Calculated properties

Ba2ZrVO6 in #139; r²SCAN+U shifted to the HSE06 gap; calculated onset above band gap: 1.43 eV; onset of direct absorption at 10 per μm: 4.29 eV; direct absorption at 589 nm: 0.00 per μm; efficiency of an ideal solar cell 0.5 μm thick by direct absorption: 1.5 %
K2Cr2TiSe6 in #12; r²SCAN+rVV10 shifted to the HSE06 gap; calculated onset above band gap: 0.20 eV; onset of direct absorption at 10 per μm: 1.55 eV; direct absorption at 589 nm: 12 per μm; efficiency of an ideal solar cell 0.5 μm thick by direct absorption: 27.5 %
BiOAt in #129; r²SCAN+rVV10 shifted to the HSE06 gap; calculated onset above band gap: 0.52 eV; onset of direct absorption at 10 per μm: 3.00 eV; direct absorption at 589 nm: 1.5 per μm; efficiency of an ideal solar cell 0.5 μm thick by direct absorption: 14.6 %
Ba2CdSe3 in #62; r²SCAN+rVV10 shifted to the HSE06 gap; calculated onset above band gap: 0.09 eV; onset of direct absorption at 10 per μm: 3.38 eV; direct absorption at 589 nm: 0.00 per μm; efficiency of an ideal solar cell 0.5 μm thick by direct absorption: 9.0 %
HgInSI in #156; r²SCAN+rVV10 shifted to the HSE06 gap; calculated onset above band gap: 0.07 eV; onset of direct absorption at 10 per μm: 3.04 eV; direct absorption at 589 nm: 3.4 per μm; efficiency of an ideal solar cell 0.5 μm thick by direct absorption: 28.2 %
CsGdPo2 in #166; r²SCAN+rVV10 shifted to the HSE06 gap; calculated onset above band gap: 0.30 eV; onset of direct absorption at 10 per μm: 2.49 eV; direct absorption at 589 nm: 1.7 per μm; efficiency of an ideal solar cell 0.5 μm thick by direct absorption: 20.0 %
Y3Mg2TiS8 in #166; r²SCAN shifted to the HSE06 gap; calculated onset above band gap: 0.33 eV; onset of direct absorption at 10 per μm: 2.36 eV; direct absorption at 589 nm: 0.00 per μm; efficiency of an ideal solar cell 0.5 μm thick by direct absorption: 6.4 %
KGaTe3 in P1; r²SCAN+rVV10 shifted to the HSE06 gap; calculated onset above band gap: 0.15 eV; onset of direct absorption at 10 per μm: 2.57 eV; direct absorption at 589 nm: 0.00 per μm; efficiency of an ideal solar cell 0.5 μm thick by direct absorption: 17.5 %
NaTl3VCl6 in #166; r²SCAN+U+rVV10 shifted to the HSE06 gap; calculated onset above band gap: 0.54 eV; onset of direct absorption at 10 per μm: 5.41 eV; direct absorption at 589 nm: 0.00 per μm; efficiency of an ideal solar cell 0.5 μm thick by direct absorption: 2.7 %
ZrSnS3 in #11; r²SCAN+rVV10 shifted to the HSE06 gap; calculated onset above band gap: 0.25 eV; onset of direct absorption at 10 per μm: 1.90 eV; efficiency of an ideal solar cell 0.5 μm thick by direct absorption: 13.8 %
K2PdTeSe in #44; r²SCAN+rVV10 shifted to the HSE06 gap; calculated onset above band gap: 0.99 eV; onset of direct absorption at 10 per μm: 2.42 eV; direct absorption at 589 nm: 0.00 per μm; efficiency of an ideal solar cell 0.5 μm thick by direct absorption: 8.4 %
NpH3 in Cmc21; r²SCAN shifted to the HSE06 gap; calculated onset above band gap: 0.05 eV; onset of direct absorption at 10 per μm: 1.74 eV; direct absorption at 589 nm: 21 per μm; efficiency of an ideal solar cell 0.5 μm thick by direct absorption: 31.5 %
Sn4OSe3 in #31; r²SCAN+rVV10 shifted to the HSE06 gap; calculated onset above band gap: 0.70 eV; onset of direct absorption at 10 per μm: 1.72 eV; direct absorption at 589 nm: 23 per μm; efficiency of an ideal solar cell 0.5 μm thick by direct absorption: 14.1 %
Ca2BiRhO6 in #14; r²SCAN shifted to the HSE06 gap; calculated onset above band gap: 0.09 eV; onset of direct absorption at 10 per μm: 1.97 eV; direct absorption at 589 nm: 28 per μm; efficiency of an ideal solar cell 0.5 μm thick by direct absorption: 28.0 %
Ba2HfOS3 in #71; r²SCAN shifted to the HSE06 gap; calculated onset above band gap: 0.21 eV; onset of direct absorption at 10 per μm: 3.71 eV; direct absorption at 589 nm: 0.00 per μm; efficiency of an ideal solar cell 0.5 μm thick by direct absorption: 5.9 %
PdF5 in #15; r²SCAN+rVV10 shifted to the HSE06 gap; calculated onset above band gap: 0.04 eV; onset of direct absorption at 10 per μm: 1.53 eV; direct absorption at 589 nm: 24 per μm; efficiency of an ideal solar cell 0.5 μm thick by direct absorption: 31.5 %
AgS2O7 in P-1; r²SCAN shifted to the HSE06 gap; calculated onset above band gap: 0.01 eV; onset of direct absorption at 10 per μm: 2.02 eV; efficiency of an ideal solar cell 0.5 μm thick by direct absorption: 22.8 %
ordered In0.5Al0.5F2 in #12; r²SCAN+rVV10 shifted to the HSE06 gap; calculated onset above band gap: 0.02 eV; onset of direct absorption at 10 per μm: 2.86 eV; direct absorption at 589 nm: 0.00 per μm; efficiency of an ideal solar cell 0.5 μm thick by direct absorption: 6.8 %
2H-WSe2 in P63/mmc; r²SCAN+rVV10 shifted to the HSE06 gap; calculated onset above band gap: 0.44 eV; onset of direct absorption at 10 per μm: 2.12 eV; direct absorption at 589 nm: 9.0 per μm; efficiency of an ideal solar cell 0.5 μm thick by direct absorption: 17.3 %
V(PO4)Cl in #15; r²SCAN+U shifted to the HSE06 gap; calculated onset above band gap: 0.08 eV; onset of direct absorption at 10 per μm: 3.15 eV; direct absorption at 589 nm: 0.00 per μm; efficiency of an ideal solar cell 0.5 μm thick by direct absorption: 7.1 %
silicon monophosphide in #164; r²SCAN+rVV10 shifted to the HSE06 gap; calculated onset above band gap: 1.61 eV; onset of direct absorption at 10 per μm: 2.91 eV; direct absorption at 589 nm: 0.00 per μm; efficiency of an ideal solar cell 0.5 μm thick by direct absorption: 2.7 %
NpSnBr6 in C2/m; r²SCAN+rVV10 shifted to the HSE06 gap; calculated onset above band gap: 0.07 eV; efficiency of an ideal solar cell 0.5 μm thick by direct absorption: 22.8 %
RaThAs2 in R-3m; r²SCAN+rVV10 shifted to the HSE06 gap; calculated onset above band gap: 0.26 eV; onset of direct absorption at 10 per μm: 1.21 eV; direct absorption at 589 nm: 20 per μm; efficiency of an ideal solar cell 0.5 μm thick by direct absorption: 19.8 %
HgNpSnBr6 in P312; r²SCAN+rVV10 shifted to the HSE06 gap; calculated onset above band gap: 0.10 eV; onset of direct absorption at 10 per μm: 1.39 eV; direct absorption at 589 nm: 6.5 per μm; efficiency of an ideal solar cell 0.5 μm thick by direct absorption: 24.1 %
C14H14N2S3 in #2; r²SCAN+rVV10 shifted to the HSE06 gap; calculated onset above band gap: 0.06 eV; onset of direct absorption at 10 per μm: 2.95 eV; direct absorption at 589 nm: 0.00 per μm; efficiency of an ideal solar cell 0.5 μm thick by direct absorption: 5.5 %
Sr3Fe2RhO9 in #164; r²SCAN+U shifted to the HSE06 gap; calculated onset above band gap: 0.11 eV; onset of direct absorption at 10 per μm: 1.28 eV; direct absorption at 589 nm: 43 per μm; efficiency of an ideal solar cell 0.5 μm thick by direct absorption: 23.3 %
Bi2CoPdO6 in #14; r²SCAN+U shifted to the HSE06 gap; calculated onset above band gap: 0.12 eV; onset of direct absorption at 10 per μm: 2.29 eV; direct absorption at 589 nm: 2.3 per μm; efficiency of an ideal solar cell 0.5 μm thick by direct absorption: 22.3 %
K3CuGe4 in #59; r²SCAN shifted to the HSE06 gap; calculated onset above band gap: 0.39 eV; onset of direct absorption at 10 per μm: 1.81 eV; efficiency of an ideal solar cell 0.5 μm thick by direct absorption: 20.7 %
TlNdAg2S3 in #62; r²SCAN shifted to the HSE06 gap (remark: 4f levels left out); calculated onset above band gap: 0.02 eV; onset of direct absorption at 10 per μm: 3.11 eV; direct absorption at 589 nm: 0.00 per μm; efficiency of an ideal solar cell 0.5 μm thick by direct absorption: 14.7 %
ZGP in #115; r²SCAN shifted to the HSE06 gap; calculated onset above band gap: 0.32 eV; onset of direct absorption at 10 per μm: 2.19 eV; direct absorption at 589 nm: 7.5 per μm; efficiency of an ideal solar cell 0.5 μm thick by direct absorption: 22.7 %
Cs4Au2BiAs in Amm2; r²SCAN+rVV10 shifted to the HSE06 gap; calculated onset above band gap: 0.22 eV; onset of direct absorption at 10 per μm: 2.02 eV; direct absorption at 589 nm: 15 per μm; efficiency of an ideal solar cell 0.5 μm thick by direct absorption: 23.8 %
LaVO3 in Imma; r²SCAN+U shifted to the HSE06 gap; calculated onset above band gap: 0.02 eV; onset of direct absorption at 10 per μm: 2.80 eV; direct absorption at 589 nm: 0.00 per μm; efficiency of an ideal solar cell 0.5 μm thick by direct absorption: 7.8 %